Computed values

When Cu<sub>3</sub>Ga<sub>5</sub>S<sub>6</sub>Sb<sub>2</sub> (I-43m) is calculated with DFT (r2SCAN), the ionisation energy of a hydrogen-like donor is 30.7 meV, the effective Bohr radius of a hydrogenic donor is 20.2 Å and the total (electronic + ionic) dielectric constant ε<sub>0</sub> for screening of a point charge is 11.6. When pyrite-type MgTe<sub>2</sub> is calculated with r2SCAN+rVV10, the ionisation energy of a hydrogen-like donor is 47.1 meV, the effective Bohr radius of a hydrogenic donor is 12.3 Å and the total (electronic + ionic) dielectric constant ε<sub>0</sub> for screening of a point charge is 12.5.